BeAcH₅ (space group R3̄c); r2SCAN; cell volume (hexagonal axes): 413.3 Å³; number of atoms in the cell: 42; volume per atom: 9.840 Å³
CdRbK₃P₂ (space group R3m); rSCAN; volume of the unit cell (hexagonal axes, 21 atoms): 785.2 Å³
Co₃NbSi₄ (space group R3); HSE06; unit cell volume (hexagonal axes): 291.3 Å³; number of atoms in the cell: 24; volume per atom: 12.14 Å³
Pt₄LiNa₃As₄S₈ (space group P1); rev-vdW-DF2; volume of the unit cell (20 atoms): 432.2 Å³
double perovskite IrPr₂NaO₆; r2SCAN; volume of the conventional unit cell: 262.8 Å³; number of atoms in the cell: 20
L12 TaCo3 (space group Pm-3m); PBE; unit cell volume: 48.25 Å³; number of atoms in the cell: 4
Y2Re2C3 (space group C2/m); r2SCAN; unit cell volume (14 atoms): 199.6 Å³
GeSi₆C (space group P4̄2m); MACE-MPA-0 (machine-learned potential); unit cell volume: 141.3 Å³; number of formula units Z: 1
AlIn₄P₄As (space group Cm); LDA; volume of the conventional unit cell: 485.9 Å³; number of formula units Z: 2
ZnAuPd₃ (space group C2/c); PBEsol; unit cell volume (Z = 4): 295.8 Å³
monoclinic Sn₅Cu₆; r2SCANh; volume of the unit cell: 773.1 Å³; number of formula units Z: 4
spinel trinickel tetraselenide; HSE06; cell volume (56 atoms): 961.8 Å³
wurtzite gallium nitride; r2SCAN; unit cell volume (4 atoms): 45.48 Å³
A15 Ti₃Sb; PBE; volume of the conventional unit cell: 142.0 Å³; number of formula units Z: 2
wolframite-type magnesium molybdate; r2SCAN; volume of the conventional unit cell (12 atoms): 130.6 Å³; volume per atom: 10.88 Å³
Cu₃As₄O₆F₆ (space group Cm); r2SCAN; cell volume: 493.2 Å³; number of atoms in the cell: 38
CaCd5As4 (space group P-3m1); LDA; unit-cell volume: 220.9 Å³; number of atoms in the cell: 10
rhodium (Rh) (space group P6₃/mmc); GFN1-xTB (tight binding); volume of the unit cell (4 atoms): 57.28 Å³
Ta₂HfC₂ (space group Immm); r2SCAN; unit cell volume (10 atoms): 136.9 Å³
ZnHgTe₂ (space group R3m); Stillinger-Weber (force field); cell volume (hexagonal axes): 370.6 Å³; number of formula units Z: 3; volume per atom: 30.88 Å³
HgLa₂O₄ (space group P3̄m1); r2SCAN; unit cell volume (Z = 1): 132.2 Å³
In5AlAs4P2 (space group P1); PBEsol; volume of the unit cell: 313.6 Å³; number of atoms in the cell: 12
gray arsenic (space group R3̄m); PW91; volume of the unit cell (hexagonal axes, 6 atoms): 137.9 Å³
AlNb (space group P4/nmm); OFR2; unit cell volume (Z = 2): 68.02 Å³